Calculated properties

trigonal LiTlTcF6 (P-31c, no. 163) by r2SCAN meta-GGA → cell volume (18 atoms) 294.8 Å³, volume per atom 16.38 Å³